| compound | space group | system | functional | anisotropic Migdal–Eliashberg critical temperature T$_c$ (r²SCAN, SOC-corrected where applicable) [K] |
|---|---|---|---|---|
| intermetallic KNi$_2$Ga$_9$ | #189 | spin-orbit: if heavy | anisotropic Eliashberg theory in r2SCAN | 1.3 |
| MgTi4N5 | I4/m | spin-orbit: if heavy | anisotropic Eliashberg theory in r2SCAN | 2.3 |
| intermetallic La$_2$Cu$_2$Cd | #65 | - | anisotropic Eliashberg theory in r2SCAN | 2.6 |